Simulation summary

## K$_{2}$Tl$_{2}$OBr$_{2}$ (space group I4/mmm, #139)
rev-vdW-DF2 results
net magnetic moment: 0.00 μB/formula unit

## IrCu$_{3}$ (space group Pm-3m, #221)
r2SCAN results
net magnetic moment: 0.00 μB/formula unit

## CuRhS$_{4}$ (space group P2$_{1}$/c, #14)
r2SCAN results
net magnetic moment: 0.00 μB/formula unit

## MgZnSi$_{2}$As$_{4}$ (space group I-4, #82)
r2SCAN results
net magnetic moment: 0.00 μB/formula unit